compound  symmetry  system  method  remark  result
orthorhombic Sr4TlSn3  Pmm2, no. 25  -  r²SCAN  -  interband ε2 (3 eV) 9.9; interband ε2 (5 eV) 5.0
monoclinic Sr3Au2Sn2  C2/m, no. 12  (001) slab, 15.1 Å film  optPBE-vdW  -  calculated band gap 0.00 eV
tetragonal BaSr2Eu2Cl10  I4/mmm, no. 139  -  r²SCAN+rVV10  -  formation energy -2.89 eV per atom
orthorhombic BaPdS2  Cmcm, no. 63  -  r²SCAN and r²SCAN+rVV10  -  static dielectric constant 20.3
Ba2Ca2Zn  I4/mmm  -  r²SCAN+rVV10  -  elongation of the equilibrium shape 1; flatness of the equilibrium shape 1.135; mean surface energy of the equilibrium shape 0.49 J/m²; formation energy of a 5 nm particle 0.095 eV per atom; sphericity of the equilibrium shape 0.93
monoclinic IrCu5  C2/m, no. 12  -  r²SCAN  -  log moment slope with log volume 3.74; hydrostatic bulk modulus 188 GPa
amorphous Si69Sr31 oxynitride with 30% N  -  -  r²SCAN+rVV10  a learned potential made the glass  density 3.364 g/cm³; Young's modulus 88.573 GPa; mean coordination of the cations 4.898; mean bond length 2.099 Å; formation energy -2.513 eV/atom
La8GeSe4S3  R-3m  -  r²SCAN+rVV10  -  nearest neighbours (La–S) 2.94 Å; nearest neighbours (La–Ge) 2.97 Å; nearest neighbours (La–Se) 3.06 Å